α-TiAu by RPA on RPBE's orbitals, for r2SCAN's lowest face => RPA surface energy 1.89 J/m²